Simulation summary

formula; symmetry; theory; remark; structural energy difference relative to the I41/a form [meV atom⁻¹]
HgWO4; Cmcm; r2SCAN0; doubtful: it includes the strain energy of another functional's geometry; 25.75